At the MACE-MPA-0+D3(BJ) (machine-learned potential) level, α-quartz BeF₂ shows a unit-cell volume of 105.7 Å³ and a number of atoms in the cell of 9. At the r2SCAN+rVV10 level, Cu₂AsF (P2₁) shows a unit-cell volume of 1076 Å³ and a number of formula units Z of 18. According to HSEsol, vacancy-ordered double perovskite PtRb₂Cl₆ has a unit-cell volume of 976.7 Å³ and a number of atoms in the cell of 36. According to GGA-PBE, AlGaBN₃ (C222₁) has a unit-cell volume of 220.4 Å³ and a number of formula units Z of 4. According to PET-MAD-S 1.6 (machine-learned potential), Sc₅BN₆ (P3m1) has a unit-cell volume of 157.7 Å³ and a number of formula units Z of 1. According to r²SCAN, CaScPd2Ga2 (P-3m1) has a unit-cell volume of 116.9 Å³ and a number of atoms in the cell of 6. At the HSE level, C15 Al₂La shows a unit-cell volume of 538.1 Å³ and a number of formula units Z of 8. At the rev-vdW-DF2+U level, NaCoO2 (P4/nmm) (remark: not the ground state) shows a unit-cell volume (Z = 2) of 101.5 Å³. According to r²SCAN, NiFeZr₄ (I422) has a unit-cell volume of 222.9 Å³ and a number of formula units Z of 2. According to r²SCAN, Yb₂LaN₃ (P3̄m1) has a unit-cell volume (6 atoms) of 91.02 Å³ and a volume per atom of 15.17 Å³. According to PBE+D4, Sb₂OS₂ (P4/nmm) has a unit-cell volume of 201.0 Å³ and a number of formula units Z of 2. According to MACE-MPA-0 (machine-learned potential), InAgSr₆ (Fmmm) has a unit-cell volume of 1393 Å³ and a number of atoms in the cell of 32. According to r²SCAN, TiTbO₃F (P2₁/c) has a unit-cell volume (Z = 4) of 286.6 Å³. At the r²SCAN level, CaCoPt2Si2 (Cmmm) shows a unit-cell volume of 186.5 Å³ and a number of formula units Z of 2. According to SOGGA, PtPd₂W (Fmmm) has a unit-cell volume (Z = 4) of 232.9 Å³. At the r²SCAN level, TaAu3 (P-6m2) shows a unit-cell volume of 70.59 Å³ and a number of formula units Z of 1. At the HSE level, Ga2Se5 (Pnn2) shows a unit-cell volume (14 atoms) of 374.6 Å³. At the GGA-PBE level, 8H hexagonal perovskite Ta₃Ba₄LiO₁₂ shows a unit-cell volume of 569.6 Å³ and a number of atoms in the cell of 40. According to PET-OMat-S (machine-learned potential), cristobalite-type BAsO₄ has a unit-cell volume of 144.4 Å³ and a number of atoms in the cell of 12. According to LDA, Ga5SbAs2Se3 (Pmm2) has a unit-cell volume of 266.5 Å³, a number of formula units Z of 1 and a volume per atom of 24.23 Å³. At the PBEsol+D3 level, MgCd₂S₂Te (P3m1) shows a unit-cell volume (6 atoms) of 160.7 Å³. According to HSE, LiBa₂O₂F (R3̄m) has a unit-cell volume (hexagonal axes, 18 atoms) of 387.6 Å³ and a volume per atom of 21.54 Å³. According to r²SCAN, AlZn₁₆Y₂ (R3m) has a unit-cell volume (hexagonal axes, Z = 3) of 884.6 Å³ and a volume per atom of 15.52 Å³. According to r²SCAN, Al₅Co₂Ti (I4/mmm) has a unit-cell volume (Z = 2) of 216.3 Å³.